Computed values

| crystal | symmetry | case | observed | method | remark | result |
|---|---|---|---|---|---|---|
| tetragonal triuranium silicide | - | - | formation enthalpy = -22 kcal/mol (298 K) | B3LYP | - | E_f -0.3 eV/atom |
| BaGa | #194 | (11-20) surface, film thickness 16.8 Å | - | LDA+SOC | - | vacuum work function 2.9 eV |
| Ge2Ru2Y | #139 | (100) surface, film thickness 4.2 Å | - | HSE06 hybrid DFT | - | theoretical E_gap 0.0 eV |
| Cr4FeTa5 | #123 | - | - | r2SCAN meta-GGA | - | Bader partial charge averaged over Ta sites 0.41 e; Bader partial charge averaged over Cr sites -0.30 e; Bader partial charge averaged over Fe sites -0.88 e |
| CoGaHfIr | #216 | - | - | r2SCAN meta-GGA | - | largest sphere-integrated spin magnetisation 1.47 μB |
| Al2GaP3 | #156 | pressure: 1.5 GPa | - | r2SCAN meta-GGA | - | V/N 20 Å³ per atom |
| Cd3HgTe4 | #215 | Hg-site La | - | r2SCAN+rVV10 with HSE06 band edges | further charges may be stable | transition level ε(0/+) measured down from the CBM 0.01 eV |
| ClCs2I3Pb | #71 | - | - | r2SCAN shifted to the HSE06 gap+SOC | - | index of refraction for a-polarized light (589 nm) 1.92; b-axis refractive index at 589 nm 2.30; index of refraction along c at a wavelength of 589 nm 2.18 |
| Te5Tm2 | #63 | - | - | r2SCAN+D4 | - | equilibrium crystal shape (ECS) elongation 1.01; Wulff shape flatness 2.55; area fraction of the dominant facet family in the Wulff shape 55 %; weighted surface energy of the Wulff shape 0.28 J/m²; formation energy of a 5 nm nanoparticle -1.047 eV/atom; ECS sphericity 0.79 |
| VRh3 | Pm-3m | -1.2% uniaxial strain along [001] | - | HSE06 hybrid DFT | - | lowest Γ-point phonon frequency excluding acoustic modes (imaginary reported as negative) 121.0 cm^-1 |
| ilmenite-type magnesium metastannate | - | - | - | r2SCAN shifted to the HSE06 gap | - | zero-frequency electronic refractive index 1.84; clamped-ion dielectric permittivity ε(∞) 3.40; refractive index at 589 nm 1.87; birefringence in the long-wavelength limit 0.040; double refraction for 589 nm light 0.042; Abbe value 41 |
| β-diindium trisulfide | - | In-site Zr, 16h position, fractional coordinates 0, 0.02, 0.67 | - | DD-RSH-CAM | further charges may be stable | transition level ε(0/+) measured from the VBM 2.23 eV; transition level ε(0/+) measured down from the CBM 0.02 eV |
| Ba2HoInSe5 | #36 | - | - | HSE06 hybrid DFT | - | clamped-ion dielectric permittivity ε(∞) 5.92; refractive index (RI) 2.43; double refraction 0.086; sub-gap reflectivity R 0.174; electronic polarizability 39.4 Å³ per formula unit |
| Ni2IrPt3 | Cmmm | - | - | r2SCAN+SOC | - | mL(Ir) with spins along the a direction 0.010 μB |
| SrPtSb-type AsBaPt | - | - | - | r2SCAN+rVV10 | - | magnitude of the As quadrupole coupling constant 95.4 MHz; highest NQR transition frequency for As 47.7 MHz |
| PaS8Sc3Tl3 | #166 | 600 K | - | r2SCAN+rVV10 | - | heat-carrier mean free path (median) 3.0 nm; thermal-conductivity-weighted median phonon group velocity 1.6 km/s; median lifetime of heat-carrying phonons 2.0 ps |
| CdPb4Se3Te2 | #8 | - | - | mBJ | - | average electron effective mass 0.27 mₑ |
| MgPd2Cu | P4/mmm | neutral Pd vacancy, 32-atom cell, from the pure elements | - | PET-OMAD-S (machine-learned potential) | doubtful: it relaxed to a cell whose proportions differ from the given one's by over 8% | formation enthalpy 1.5 eV |
| Ca3GeO(001)/CdF2(110) stack | - | - | - | r2SCAN+rVV10 | - | ideal work of separation 2.38 J/m²; shortest nearest-neighbour distance across the interface 2.16 angstrom |
| SSe3W2 | #187 | 600 K | - | r2SCAN+rVV10 | - | frequency at which the normalised accumulated lattice thermal conductivity reaches 50% 83 cm^-1; frequency at which the normalised accumulated lattice thermal conductivity reaches 90% 127 cm^-1 |
| AgF3Pd | #11 | - | - | r2SCAN meta-GGA | - | Ag 4d electron count per atom (filled states) 9.9; centre of gravity of the occupied Ag 4d states with respect to the top of the valence band -1.60 eV; Pd 4d electron count per atom (filled states) 8.4; centre of gravity of the occupied Pd 4d states with respect to the top of the valence band -2.33 eV; F 2p electron count per atom (filled states) 5.6; centre of gravity of the occupied F 2p states with respect to the top of the valence band -4.81 eV |
| 1L WSe2/NbN(100) | - | - | - | r2SCAN+rVV10 with HSE06 band edges | this method failed a lab check: a barrier's change between two contacts, against spectra | Schottky barrier to the conduction band 0.327 eV; Schottky barrier to the valence band 1.42 eV |
| AuCu3Sn4 | #12 | -2.4% (100) biaxial strain, out-of-plane dimension fixed | - | DFT (PBEsol) | - | DOS within ~0.2 eV of EF 0.305 states/eV per atom; E(ε) − E(0) 16.47 meV per atom; mean in-plane stress (negative in compression) -5.839 GPa |
| AsIn2P | #122 | conduction-band electrons | - | r2SCAN+SOC | The undoped crystal's own electrons and holes change the coefficient by 10 μV/K or more up to 10¹⁸ per cm³ at 900 K, and the second set's often at heavier doping and lower temperature too. Those values hang on the gap, and on giving electrons and holes the same relaxation time. r2SCAN usually makes a gap too narrow. HSE06 gives these bands a gap of 0.88 eV | maximum power factor per unit relaxation time (PF/τ) for Seebeck magnitudes ≥ 100 μV/K at 900 K 4.2 ×10¹⁰ W/(m K² s) |
| GaGeTe(0001)/HfS2(0001) stack | - | - | - | r2SCAN+rVV10 | - | ideal work of separation 0.223 J/m²; shortest nearest-neighbour distance across the interface 3.66 angstrom; interface dipole potential step ΔV -0.489 eV |
| RaEuHfSnO6 | F-43m | - | - | r2SCAN meta-GGA | - | Eu 5d electron count per atom (filled states) 0.7; centre of gravity of the occupied Eu 5d states with respect to the top of the valence band -5.42 eV; Eu 4f electron count per atom (filled states) 7.0; centre of gravity of the occupied Eu 4f states with respect to the top of the valence band -0.10 eV; Hf 5d electron count per atom (filled states) 1.7; centre of gravity of the occupied Hf 5d states with respect to the top of the valence band -6.24 eV |
| OS2Y2 | #14 | - | - | r2SCAN meta-GGA | - | rms vibrational amplitude of yttrium along a single axis at T = 298 K 0.076 angstrom; rms vibrational amplitude of oxygen along a single axis at T = 298 K 0.078 angstrom; rms vibrational amplitude of sulfur along a single axis at T = 298 K 0.085 angstrom |
| Cd4OS3 | #31 | - | - | LAK | - | theoretical minimum direct band gap 1.419 eV |
| InLi3 | #139 | - | - | HSE06 hybrid DFT | - | theoretical E_gap 0.0 eV |
| C2N2NbW3 | #25 | - | - | r2SCAN meta-GGA | - | electrical resistivity at 300 K 30 μΩ cm |
| Hg5SeS4 | P3m1 | - | - | r2SCAN+rVV10 | - | DOS(EF) (with SOC) 0.00 per eV per atom |
| Br4CdSn | #12 | - | - | r2SCAN+rVV10 | - | DOS effective mass m*_DOS (holes) 0.98 mₑ; effective density of states for holes at T = 300 K 2.4e+19 per cm³; VB1–VB2 splitting 1.38 eV |